Compound  Symmetry  Functional  Result
CsAuThSe3  Cmcm  HSE06  computed smallest valence-to-conduction band separation at the same k-point 2.50 eV; computed E_gap with SO coupling 2.42 eV; computed SOC-corrected minimum direct gap 2.47 eV
Cs2HgCdBr6  P21/c  r2SCAN+rVV10  computed smallest valence-to-conduction band separation at the same k-point 0.64 eV; computed E_gap with SO coupling 0.60 eV
ZrWO4  P-1  HSE06  computed smallest valence-to-conduction band separation at the same k-point 1.86 eV; computed E_gap with SO coupling 1.55 eV
orthorhombic Sb₂SiO₅  Cmc2₁, No. 36  r²SCAN  computed smallest valence-to-conduction band separation at the same k-point 3.69 eV